Computed values

tetragonal YAgCr₂O₈ (I4̄m2, tetragonal) / r2SCAN / mean on site force constant (Ag) 66 N/m / mean on site force constant (Y) 172 N/m / mean on site force constant (Cr) 954 N/m / mean on site force constant (O) 252 N/m
vacancy-ordered double perovskite Cs2WCl6 (Fm-3m) / r²SCAN+U+rVV10 / mean on site force constant (Cs) 29 N/m / mean on site force constant (W) 305 N/m / mean on site force constant (Cl) 76 N/m
triclinic KScHBP₂O₉ (P1̄, triclinic) / r2SCAN / mean on site force constant (K) 34 N/m / mean on site force constant (Sc) 277 N/m / mean on site force constant (H) 283 N/m / mean on site force constant (B) 511 N/m / mean on site force constant (P) 1040 N/m / mean on site force constant (O) 394 N/m